DFT results

formula  symmetry  theory  crystallographic density D_x [g/cc]  E_compound − E_competing phases [meV atom⁻¹]  DOS at E_F [per eV per atom]
AuEr  Pm-3m  r2SCAN  13.66  31  0.45